Crystal & Space group & Theory & Result \\
\hline
Na2O & Fm-3m & PBE & cell volume V 174.8 Å³; number of formula units Z 4 \\
Bi1 La1 O6 Ra2 & #148 & r²SCAN & cell volume V (hexagonal axes, 30 atoms) 528.3 Å³ \\
Ag1 Al3 In2 Se8 & #81 & HSE06 & cell volume V (14 atoms) 376.5 Å³; volume per atom 26.89 Å³ \\
CaMgMo2N4 & P21/m & r²SCAN & cell volume V 171.4 Å³; number of formula units Z 2; volume per atom 10.71 Å³ \\
B1 In3 N3 P1 & #38 & r²SCAN+rVV10 & cell volume V 235.1 Å³; number of formula units Z 2 \\
CuAu-ordered GaAlN$_2$ & - & WC & cell volume V 44.69 Å³; number of atoms in the cell 4 \\
Ge1 Ir1 O3 & #6 & r²SCAN & cell volume V 824.8 Å³; number of atoms in the cell 80 \\
Zn2SiO4 & R-3 & PBEsol & cell volume V (hexagonal axes) 1569 Å³; number of formula units Z 18 \\
Na1 Sn1 Te2 & #166 & PBE & cell volume V (hexagonal axes) 380.5 Å³; number of formula units Z 3 \\
Fe1 Mn3 & #194 & PET-OMat-S (machine-learned potential) & cell volume V (Z = 2) 85.52 Å³; volume per atom 10.69 Å³ \\
As1 Ba2 Li2 Sb1 & #187 & PET-OMat-S+D3(BJ) (machine-learned potential) & cell volume V 171.6 Å³; number of formula units Z 1; volume per atom 28.59 Å³ \\
Co2 F1 N1 & #160 & LDA & cell volume V (hexagonal axes, Z = 3) 122.3 Å³ \\